LiY4CuO8 (space group Cmmm) by DFT-r2SCAN -> Cu–O nearest-neighbor distance 1.84 Å, Li–O nearest-neighbor distance 1.99 Å, Y–O nearest-neighbor distance 2.24 Å
Sc3PtGa5(10-10) surface (space group P-62m, no. 189), 5.7 Å thick film by DFT-r2SCAN -> density of electronic states g(E) within roughly 0.2 eV on either side of the Fermi level 0.961 states/eV per atom
LaPdAuSn (space group P63mc, no. 186) by DFT-r2SCAN -> Pd–Sn nearest-neighbor distance 2.80 Å, Au–Sn nearest-neighbor distance 2.89 Å, La–Au nearest-neighbor distance 3.14 Å
CsTl2Sb (space group Cmcm, no. 63) by r2SCAN+rVV10 -> N(E_F) with SOC 0.14 per eV per atom
Mg2Ag4In3 (space group R-3m, no. 166) by DFT-r2SCAN -> reflectance trough wavelength 660 nm, reflectance at the local minimum of the reflection spectrum 64 %
SnI2 (stannous iodide) (space group C2/m, no. 12) by r2SCAN+SOC -> intrinsic Seebeck coefficient at 900 K -310 μV K⁻¹
Mg2ZrSnO6 (space group R3) by DFT-r2SCAN (remark: signs depend on the cell's orientation) -> Pockels tensor component r33 (electronic part) 1.26 pm/V, Pockels tensor component r13 (electronic part) -0.20 pm/V, Pockels tensor component r22 (electronic part) -0.46 pm/V, Pockels tensor component r11 (electronic part) 0.21 pm/V, Pockels tensor component r41 (electronic part) 0.00 pm/V, Pockels tensor component r51 (electronic part) -0.20 pm/V
EuNi2Si2N (space group I4/mmm, no. 139) by DFT-r2SCAN -> theoretical E_gap 0.00 eV